Task: estimate the PBE0 result for the (Sc_Zr + Cl_O) complex in monoclinic O2Zr.
Answer: E_bind ((Cl_O-Sc_Zr)^0 from Cl_O^+1 + Sc_Zr^-1, positive means attraction) 0.71 eV and E_bind ((Cl_O-Sc_Zr)^-1 from Cl_O^0 + Sc_Zr^-1, positive means attraction) 0.57 eV

Task: estimate the hybrid DFT (HSE06) result for the (Li_Ga + Be_Ga) complex in gallium nitride (GaN) (remark: the host may rearrange around Be_Ga–Li_Ga(+1)).
Answer: E_bind (p-type limit, E_F = E_v, positive means attraction) 1.27 eV